Calculated properties

Formula, Space group, Theory, Remark, Result
B2AsSb, R3m, PET-MAD-S 1.6 (machine-learned potential), -, volume of the conventional unit cell (hexagonal axes) 190.4 Å³; number of formula units Z 3; volume per atom 15.87 Å³
wurtzite CdTe, -, r2SCAN+D3(BJ), -, unit-cell volume 138.9 Å³; number of atoms in the cell 4
PdSiSe, P213, DFT (r2SCAN), -, conventional cell volume 214.0 Å³; number of formula units Z 4; volume per atom 17.83 Å³
KHF2, R-3m, DFT (r2SCAN), -, "unit cell volume (hexagonal axes, 12 atoms) 202.9 Å³; volume per atom 16.91 Å³"
HoCrO4Br, P-1, r2SCAN+U, -, unit-cell volume (14 atoms) 225.8 Å³
Na3Ce2NpTe6, C2/m, r2SCAN+rVV10, -, unit cell volume (24 atoms) 797.8 Å³
Pd6Cu2AsS, P2, hybrid DFT (HSE06), -, volume of the conventional unit cell (Z = 1) 147.7 Å³; volume per atom 14.77 Å³
CaPSe3, P21/c, DFT-PBEsol, -, cell volume 480.6 Å³; number of formula units Z 4
Be2ZnTe3, Cc, hybrid DFT (HSE06), -, unit cell volume 584.7 Å³; number of formula units Z 4
Ni3Pt4Al2, C2/m, DFT (r2SCAN), -, unit cell volume 239.6 Å³; number of atoms in the cell 18
Ti4SnC3, P6_3/mmc, DFT (r2SCAN), -, cell volume (16 atoms) 199.7 Å³
SrCo3Ga2, P6/mmm, hybrid DFT (HSE06), doubtful, unit-cell volume 106.4 Å³; number of atoms in the cell 6